When CsF<sub>3</sub>Li<sub>2</sub> [Cmcm, No. 63] is calculated with r²SCAN, the electron density-of-states effective mass is 0.57 m0, the conduction band effective density of states N<sub>c</sub> at 300 K is 1.1e+19 per cm³, the energy of the next conduction band above the lowest one is 1.22 eV, the hole effective mass m<sub>p</sub>* is 11 m0, the DOS effective mass m*<sub>DOS</sub> (holes) is 12 m0 and the effective density of states for holes at T = 300 K is 9.8e+20 per cm³. We ran r²SCAN on BaMg<sub>2</sub>O<sub>8</sub>V<sub>2</sub> [I4<sub>1</sub>/acd, No. 142] and found that its electron density-of-states effective mass is 5.7 m0, its conduction band effective density of states N<sub>c</sub> at 300 K is 3.4e+20 per cm³, its energy of the next conduction band above the lowest one is 0.00 eV, its hole effective mass m<sub>p</sub>* is 9.6 m0, its DOS effective mass m*<sub>DOS</sub> (holes) is 13 m0 and its effective density of states for holes at T = 300 K is 1.1e+21 per cm³.